Computed values

Compound	Space group	Method	Percentage fall in electron velocity from its maximum on doubling the field [%]	Electron peak velocity v_peak [10⁷ cm/s]	Electric field to reach 90% of the maximum electron drift velocity [kV/cm]	MC-simulated electron mobility μn along the applied field [cm²/Vs]	Threshold field Eth for peak electron velocity [kV/cm]	Average carrier energy for electrons under a 100 kV/cm applied field [eV]
calcium cadmium arsenide CaCd₂As₂	P3̄m1	ensemble Monte Carlo (on r²SCAN's valleys corrected by HSE06)	24	2.04	9.9	2700	14	0.863